We ran HSE06 hybrid DFT on trigonal CoCu$_2$Ni$_3$ (space group P3m1) (remark: doubtful) and found that its unit-cell volume (6 atoms) is 69.50 Å³ and its volume per atom is 11.58 Å³.
When tetragonal F$_4$KMnRb (space group I4mm) is calculated with DFT (PBEsol), the unit-cell volume (14 atoms) is 238.8 Å³ and the volume per atom is 17.05 Å³.
We ran DFT (PBEsol) on monoclinic GeSSeSn (space group Cm) and found that its unit-cell volume is 366.2 Å³ and its number of formula units Z is 4.
We ran HSE06 hybrid DFT on trigonal LaO$_6$SbSi (space group P312) and found that its unit-cell volume is 113.0 Å³ and its number of formula units Z is 1.
When rhombohedral BrCe$_2$N (space group R$\bar{3}$m) is calculated with r2SCAN meta-GGA, the unit-cell volume (hexagonal axes) is 266.0 Å³, the number of atoms in the cell is 12 and the volume per atom is 22.17 Å³.
When monoclinic Fe$_3$Ni$_3$O$_8$ (space group Cm) is calculated with r2SCAN+U, the unit-cell volume is 294.6 Å³, the number of formula units Z is 2 and the volume per atom is 10.52 Å³.
When rhombohedral As$_2$In$_4$PSb (space group R3m) is calculated with r2SCAN meta-GGA, the unit-cell volume (hexagonal axes) is 706.0 Å³, the number of atoms in the cell is 24 and the volume per atom is 29.42 Å³.
We ran r2SCAN meta-GGA on monoclinic AlGaN$_2$ (space group Cm) and found that its unit-cell volume is 174.5 Å³ and its number of formula units Z is 4.